{"formula": "Pb3SnSe2Te2", "sg": "R3m, no. 160", "xc": "HSE06", "calculated minimum direct energy gap [eV]": 0.754}
{"formula": "Ni6Si2P", "sg": "P-62m", "xc": "r²SCAN", "remark": "metallic, and in good metals electrons carry most of the heat", "K/G": 3.14, "longitudinal speed of sound [km/s]": 6.38, "transverse wave speed c_T [km/s]": 3.01, "v_m [km/s]": 3.39, "Debye temperature [K]": 456, "minimum lattice thermal conductivity κ_min [W/m·K]": 1.4}
{"formula": "CoPtPdCu", "sg": "P4mm, no. 99", "case": "parallel spin configuration", "xc": "rev-vdW-DF2", "atomic volume [Å^3/atom]": 13.3}
{"formula": "Cu5SnO4(BO3)2", "sg": "P21/c", "xc": "HSE06", "calculated E_gap [eV]": 3.40}
{"formula": "Sr2ZrO4", "sg": "Pbam, no. 55", "case": "point defect Zr_i", "xc": "r²SCAN with HSE06 band edges", "remark": "further charges may be stable", "charge-state transition level (3+/2+) referenced to the VBM [eV]": 3.06, "charge-state transition level (3+/2+) under the CBM [eV]": 2.05, "charge-state transition level (2+/+) referenced to the VBM [eV]": 3.89, "charge-state transition level (2+/+) under the CBM [eV]": 1.22}
{"formula": "SrV(AsO4)2", "sg": "C2/m", "xc": "r²SCAN+U", "V_zz(Sr) [×10²¹ V/m²]": -8.80, "EFG asymmetry (Sr)": 0.37, "unsigned quadrupole coupling constant (QCC) of Sr [MHz]": 64.9, "max. NQR freq. (Sr) [MHz]": 10.7, "V_zz(V) [×10²¹ V/m²]": -7.19, "EFG asymmetry (V)": 0.69}
{"formula": "V6CP2", "sg": "C2/m, no. 12", "xc": "r²SCAN", "V_zz(C) [×10²¹ V/m²]": 0.24, "EFG asymmetry (C)": 0.22, "V_zz(P) [×10²¹ V/m²]": 2.10, "EFG asymmetry (P)": 0.83}
{"formula": "Y2TeS2", "sg": "Immm, no. 71", "xc": "r²SCAN", "ε_elec from r2SCAN": 6.34}